PET-OMat-S (machine-learned potential) gives CoPt₂Al₄ (P2/m) a unit cell volume of 206.4 Å³, a number of formula units Z of 2 and a volume per atom of 14.75 Å³.
PBEsol predicts that FeNi (Pm3̄m) has a unit cell volume of 22.11 Å³ and a number of atoms in the cell of 2.
r2SCAN+rVV10 predicts that LiZr₂Te₄ (C2/m) has a unit cell volume (Z = 2) of 386.8 Å³.
r2SCAN predicts that Ni₁₂RhGe₃ (P4/mmm) has a cell volume V of 178.9 Å³ and a number of atoms in the cell of 16.
r2SCAN+rVV10 gives cesium strontium iodide (Cmcm) a unit cell volume of 929.8 Å³ and a number of atoms in the cell of 20.
r2SCAN predicts that SnSiO4 (Pc) has a unit cell volume of 188.1 Å³ and a number of atoms in the cell of 12.
r2SCAN gives Hf2Ni3Si (R-3m) a volume of the unit cell (hexagonal axes) of 245.5 Å³, a number of atoms in the cell of 18 and a volume per atom of 13.64 Å³.
PET-OMat-S (machine-learned potential) gives Hg₂SSe (P3m1) a unit cell volume (4 atoms) of 115.7 Å³.
HSEsol predicts that Sc₈Zr₂LiZn (I4/mmm) has a volume of the unit cell of 537.2 Å³ and a number of atoms in the cell of 24.
r2SCAN predicts that HfFe₃ (P3m1) has a unit cell volume (Z = 3) of 167.4 Å³.
r2SCAN+rVV10 gives NaCeBrCl₄ (C2/m) a volume of the conventional unit cell (28 atoms) of 887.0 Å³.
PBEsol predicts that PdGe₂ (Pnnm) has a unit cell volume (6 atoms) of 103.5 Å³.
LDA gives HfZn (P4/nmm) a unit-cell volume (4 atoms) of 66.48 Å³.
r2SCAN+rVV10 predicts that CsRb₂Ge₂I₇ (C2/m) has a cell volume V of 1026 Å³ and a number of formula units Z of 2.
SevenNet-0 (machine-learned potential) gives KRbLiHgF₆ (F4̄3m) a unit cell volume (Z = 4) of 631.4 Å³.
r2SCANh predicts that BaCa₂₃Sn₄O₃₂ (Cmmm) has a conventional cell volume of 1753 Å³ and a number of atoms in the cell of 120.